Calculated properties

P2/c NiWO4(010) on P41212 TeO2(101) | r²SCAN+rVV10 with HSE06 band edges | valence offset (film less substrate): 0.10 eV | conduction offset (film less substrate): -0.14 eV
F-43m AlP(100) on Pnnm CaCl2(110), fit 3 | r²SCAN+rVV10 with HSE06 band edges | valence offset (film less substrate): 1.76 eV | conduction offset (film less substrate): -3.02 eV
BeO(0001)A (P6_3mc) on top of YFeO3(110) (Pnma) | r²SCAN+rVV10 with HSE06 band edges | valence offset (film less substrate): -3.18 eV | conduction offset (film less substrate): 2.78 eV
Sb2S3(101) (Pnma) on top of Sb2Se3(101) (Pnma), fit 2 | r²SCAN+rVV10 with HSE06 band edges | valence offset (film less substrate): -0.155 eV | conduction offset (film less substrate): 0.289 eV
Fm-3m Li2O(111) on R-3 Te4O9(0001) | r²SCAN+rVV10 with HSE06 band edges | valence offset (film less substrate): 1.74 eV | conduction offset (film less substrate): 4.78 eV
ZnTe(110) (F-43m) on top of InI(010) (Cmcm) | r²SCAN+rVV10 with HSE06 band edges | valence offset (film less substrate): -0.37 eV | conduction offset (film less substrate): 0.25 eV
MnTe(0001) (P6_3/mmc) on top of BaCu2S2(100) (Pnma), fit 3 | r²SCAN+rVV10 with HSE06 band edges | valence offset (film less substrate): 0.187 eV | conduction offset (film less substrate): -0.780 eV
LiZnN(110) (F-43m) on top of Ca3PN(110) (Pm-3m) | r²SCAN+rVV10 with HSE06 band edges | valence offset (film less substrate): 0.874 eV | conduction offset (film less substrate): 1.15 eV
CoF2(100) (P4_2/mnm) on top of SnSe(100) (Pnma) | r²SCAN+rVV10 with HSE06 band edges | valence offset (film less substrate): -3.32 eV | conduction offset (film less substrate): 0.66 eV
Ba3As2O8(01-12) (R-3m) on top of Si(100) (Fd-3m), fit 2 | r²SCAN+rVV10 with HSE06 band edges | valence offset (film less substrate): -3.63 eV | conduction offset (film less substrate): 1.52 eV
InAs(110) (F-43m) on top of ZrS3(001) (P2_1/m) | r²SCAN+rVV10 with HSE06 band edges | valence offset (film less substrate): 0.668 eV | conduction offset (film less substrate): -1.01 eV
Bi2Se3(0001) (R-3m) on top of GaSb(111)A (F-43m) | r²SCAN+rVV10 with HSE06 band edges | valence offset (film less substrate): -0.42 eV